Calculations on Ta2WIr (space group P4/mmm, no. 123) with r²SCAN yield an elastic modulus c11 of 410 GPa, an elastic modulus c12 of 215 GPa, an elastic modulus c13 of 210 GPa, an elastic modulus c33 of 402 GPa, an elastic modulus c44 of 109 GPa and an elastic modulus c66 of 151 GPa.

Calculations on ordered Sn0.25Ge0.75O2 (space group Immm, no. 71) with r²SCAN yield a maximum phonon wavenumber of 857 cm⁻¹, an average phonon frequency of 430 cm⁻¹, a ΘD from the first moment of the phonon DOS of 825 K, a widest phononic band gap of 22 cm⁻¹, a phonon zero-point energy EZP of 80.0 meV atom⁻¹ and a constant-volume specific heat (Cv, 298 K) of 0.449 J g⁻¹ K⁻¹.

With r2SCAN+rVV10, we obtain for Mn2PS6 (space group P-31m, no. 162) (absolute temperature 600 K) a lattice thermal conductivity along the a axis within a single 100 nm grain of 16 W/(m·K), a κL along b in a single 100 nm grain of 16 W/(m·K) and a single-grain lattice thermal conductivity κl (c axis, 100 nm grain) of 0.74 W/(m·K).

Calculations on HgSiTe (space group Pmmn, no. 59) (at the lattice parameters of HgSiSe) with PBEsol yield a density of states within about 0.2 eV of the Fermi energy of 0.393 states/eV per atom.

With r²SCAN, we obtain for Na4NpO4 (space group C2/m) an absolute value of the spin moment μS at the Np site (SOC included) of 2.40 μ_B.

Calculations on the α-Ga2O3(0001)/Mg interface with r2SCAN with HSE06 band edges (remark: this method failed its lab check) yield a Schottky barrier Φn of -0.51 eV and a Schottky barrier Φp of 5.14 eV.

Calculations on PdAg4Au4 (space group I4/mmm) with r²SCAN yield a color coordinate L* of 85, a redness (a*) of -2, a b* of 14 and a metric chroma C*ab of 14.

Calculations on Zr5Mn4Au (space group P4/mmm, no. 123) with r²SCAN yield a largest magnetic moment from the spin density integrated over an atomic sphere of 3.70 μ_B.

Calculations on Nb6Mo5Zn (space group Immm, no. 71) with r²SCAN yield a DOS(EF) of 0.60 per eV per atom.

With r2SCAN+rVV10, we obtain for C8H17BrN2 (space group P21, no. 4) a modulus of rigidity of 4.6 GPa, an elastic modulus of 12.4 GPa, a Poisson ratio of 0.34, a ρ_calc of 1.58 g/cc, a B of 12.9 GPa and a universal anisotropy factor AU of 0.59.

With r²SCAN, we obtain for Mn2Au (space group I4/mmm, no. 139) a Vzz at the Mn nucleus of -1.51 ×10²¹ V/m², a manganese electric field gradient (EFG) asymmetry parameter of 0.00, a Mn quadrupolar coupling constant CQ (absolute value) of 12.0 MHz and a frequency of the uppermost Mn NQR line of 3.61 MHz.

With r²SCAN, we obtain for Pu2H2TeSe (space group P-3m1) an enthalpy of formation of -1.29 eV/atom.

Calculations on Cs2Rb2RhO4 (space group C2/m, no. 12) with r²SCAN yield an electron DOS mass mde of 6.9 m₀, a conduction band effective density of states Nc at 300 K of 4.5e+20 cm⁻³, a splitting between the lowest CB and the next like-spin CB of 0.00 eV, a hole effective mass mp* of 20 m₀, a hole density-of-states effective mass of 12 m₀ and an effective density of states for holes at T = 300 K of 1e+21 cm⁻³.

With r2SCAN shifted to the HSE06 gap, we obtain for Li2MnN2 (space group P-3m1) a n(0) of 2.98, an ion-clamped dielectric constant of 8.86, a refractive index at a wavelength of 589 nm of 3.53, an optical anisotropy Δn in the long-wavelength limit of 0.527, a birefringence value (Δn) at λ = 589 nm of 0.961 and a lowest photon energy with direct absorption coefficient α_dir ≥ 1 μm⁻¹ of 2.32 eV.

With r2SCAN+U, we obtain for Li3In3CrCl8 (space group C2/m, no. 12) an effective density of states for holes at T = 300 K of 2e+20 cm⁻³, an energy separation to the next valence band of the same spin of 0.76 eV and an energy distance to the opposite-spin VBM of 1.07 eV.

With MGGAC, we obtain for the (010) surface of InTiF5 (space group Imm2) (13.4 Å film) a VBM depth below vacuum of 6.68 eV.

Calculations on AsSeBr (space group P21/m, no. 11) with r2SCAN+rVV10 yield an E_above_hull of 11 meV atom⁻¹, an E_coh of 2.71 eV/atom and a ρ_calc of 4.87 g/cc.

With r²SCAN, we obtain for zincblende indium phosphide (element: P) a mean P 2p3/2 core-level shift due to screening of 0.31 eV.

Calculations on VFeRhPt (space group Pmmm, no. 47) with PBEsol (remark: doubtful) yield an enthalpy of formation of -0.40 eV/atom.

With r²SCAN, we obtain for MnCu3 (space group I4/mmm, no. 139) a reflectivity at 450 nm of 48 %, a reflectivity at 550 nm of 48 %, a reflectivity at 633 nm of 53 % and a reflectivity at 650 nm of 54 %.

Calculations on In4TeSe3 (space group P3m1) with r2SCAN+rVV10 yield a ρ_calc of 5.53 g/cc, a ΔE vs. competing phases of 19 meV atom⁻¹ and an E_coh of 3.23 eV/atom.

With r²SCAN, we obtain for W2NiP3(100) (space group C2/m, no. 12) (12.1 Å thick film) a surface energy σ of 1.97 J/m2.

Calculations on a film of Li2Te(111) [Fm-3m] on InSe(0001) [P63/mmc] with r2SCAN+rVV10 with HSE06 band edges yield a valence-band offset (Li2Te minus InSe) of 0.84 eV and a conduction-band offset (Li2Te minus InSe) of 2.64 eV.

Calculations on a random alloy of CoNiMnSn (space group Fm-3m, no. 225) with r²SCAN yield an average sphere-integrated spin moment magnitude per Co atom of 1.44 μ_B, an average sphere-integrated spin moment magnitude per Ni atom of 0.47 μ_B and an average sphere-integrated spin moment magnitude per Mn atom of 3.69 μ_B.